Calculated properties

BiGaO2S [P4mm] | r2SCAN shifted to the HSE06 gap | ordinary index no at 589 nm (E ⊥ c) 2.65 | refractive index at 589 nm for light polarized along c 2.48
TiVCSi [P-3m1] | DFT (PBEsol) | mean density of states in a window of roughly ±0.2 eV centred on EF 0.421 states/eV per atom | GH 137.0 GPa | Young's modulus E in the Hill approximation 333.8 GPa | elastic stiffness c11 338.3 GPa | elastic stiffness c12 96.76 GPa | elastic stiffness c13 138.1 GPa
R3c LiTaO3(11-20) on P42/mnm GeO2(100) | r2SCAN+rVV10 with HSE06 band edges | valence band lineup (LiTaO3 measured from GeO2) -0.865 eV | conduction band lineup (LiTaO3 measured from GeO2) 0.629 eV
YMg3Cu3 [P6_3/m] | r2SCAN meta-GGA | ħω_p (intraband, unscreened) 4.24 eV | unscreened plasma energy (minimum over polarisation directions) 3.77 eV | lowest plasmon energy 11.92 eV | negative of the ratio of the real to the imaginary part of the permittivity at 633 nm 0.98 | solar absorptivity of the opaque material 27 % | T_lum (film thickness 10 nm) 27 %
SrAl4O7 [C2/c] | r2SCAN meta-GGA | aa component of the lattice thermal conductivity tensor at 600 K (BTE with r2SCAN force constants) 3.90 W/(m·K) | component of the lattice thermal conductivity tensor along b at 600 K (DFT-r2SCAN, BTE) 3.83 W/(m·K) | κL along c at 600 K (r2SCAN-BTE) 5.87 W/(m·K) | phonon mean free path at 50% cumulative lattice thermal conductivity at 600 K (BTE, r2SCAN) 18.8 nm | Tr(κL)/3 of the isotopically pure material at 600 K (BTE, r2SCAN functional) 4.56 W/(m·K) | r2SCAN BTE 4ph share of heat-carrying phonon scattering at T = 600 K 11.0 %
In7RhGeO8 [F-43m] | r2SCAN meta-GGA (remark: signs depend on the cell's orientation) | ionic Pockels coefficient r41 -1.37 pm/V
hexagonal Tm(10-10) contact to trigonal Pr2O3(01-11) | r2SCAN+rVV10 with HSE06 band edges (remark: this method failed a lab check: a barrier's change between two metals on one substrate; 4f levels left out) | electron injection barrier 0.990 eV | hole injection barrier 4.21 eV
interface of Al0.125Ga0.875P0.375Sb0.625 with In0.1875Al0.8125As0.375P0.3125Sb0.3125, strained to GaAs0.5625Sb0.4375 (001) | HSE06+SOC | valence band lineup (Al0.125Ga0.875P0.375Sb0.625 measured from In0.1875Al0.8125As0.375P0.3125Sb0.3125) 0.519 eV | computed band gap of Al0.125Ga0.875P0.375Sb0.625 1.195 eV | computed band gap of In0.1875Al0.8125As0.375P0.3125Sb0.3125 1.515 eV
Ca4PdO6 [R-3c] | r2SCAN meta-GGA | closest Pd–O contact distance 2.02 Å | closest Ca–O contact distance 2.32 Å
Sc2(TeO3)3 [Pnma] | r2SCAN meta-GGA | energy above the convex hull 0.0 meV atom⁻¹ | cohesive energy Ec 4.98 eV atom⁻¹ | mass density 5.18 g/cc | energy of formation including the spin-orbit interaction -2.080 eV atom⁻¹
PdPt2Te6 [P-31m] | r2SCAN+rVV10 | G 33.2 GPa | modulus of elasticity 83.8 GPa | ν 0.26 | mass density 9.38 g/cc | bulk modulus 50.9 GPa | universal elastic anisotropy index 1.8
bilayer with ZrNBr on top of MoSe2 | r2SCAN+rVV10 with HSE06 band edges | conduction band lineup (ZrNBr measured from MoSe2) -0.611 eV
interface of Si0.59375Ge0.40625 with Si0.65625Ge0.21875Sn0.125, strained to Si (001) | HSE06+SOC | conduction band lineup (Si0.65625Ge0.21875Sn0.125 measured from Si0.59375Ge0.40625) -0.096 eV | valence band lineup (Si0.59375Ge0.40625 measured from Si0.65625Ge0.21875Sn0.125) -0.248 eV | computed band gap of Si0.59375Ge0.40625 0.831 eV | computed band gap of Si0.65625Ge0.21875Sn0.125 0.487 eV
EuPtAs [I41md], (112) surface, ending in As over Eu | r2SCAN meta-GGA | work function φ 3.88 eV
Si substituting for Ga at the HfN(111)/GaN(0001) interface, areal density 2.85 × 10¹⁴ cm⁻² | HSE06 hybrid DFT (remark: a lone dopant may differ; an idealized interface; the same calculation in r2SCAN failed its lab check on Si and Ge) | substitutional impurity energy on the gallium site in the bulk region of GaN, referenced to the principal interface site 1.24 eV | energy to move the dopant from the main interface site to the Ga site in the third atomic layer of GaN 0.59 eV | relative energy E_rel at the gallium site in the 1st atomic plane of GaN (main interface site taken as zero) 0.00 eV
MgZn2As2 [P-3m1] | r2SCAN meta-GGA | dE_g/dP 17.5 meV/GPa | computed bandgap volume deformation potential αV -1.22 eV | computed change in the smallest direct energy gap per unit volumetric strain -3.05 eV | bulk modulus 69.7 GPa